MgCuBi (space group F4̄3m) | HSE06+D3 | net magnetic moment: 0.00 μB per formula unit
CoNiAl2 (space group P4/mmm) | DFT-PBEsol | net magnetic moment: 0.46 μB per formula unit
Co2Ni3IrP3 (space group Amm2) | DFT (LDA) | net magnetic moment: 0.00 μB per formula unit
FeBi (space group Cmcm) | r2SCAN+rVV10 (remark: not the ground state) | net magnetic moment: 0.00 μB per formula unit
MgAs2O4 (space group P42/mbc) | DFT (r2SCAN) | net magnetic moment: 0.00 μB per formula unit
KSn₂ (space group P3̄m1) | DFT (r2SCAN) | net magnetic moment: 0.00 μB per formula unit
V3GaC (space group Pm-3m) | hybrid DFT (HSE06) (remark: another spin order may be lower) | net magnetic moment: 5.23 μB per formula unit
MnCr2NbO8 (space group Cmmm) | r2SCAN+U | net magnetic moment: 0.00 μB per formula unit
SrMnIrAs2 (space group F222) | MS-B86bl | net magnetic moment: 0.00 μB per formula unit
VSn₃O₈ (space group Immm) | AM05 (remark: another spin order may be lower) | net magnetic moment: 1.00 μB per formula unit
MgHgIn (space group P4mm) | DFT (r2SCAN) | net magnetic moment: 0.00 μB per formula unit
pyroxene SrCoGe₂O₆ | r2SCAN+U | net magnetic moment: 0.00 μB per formula unit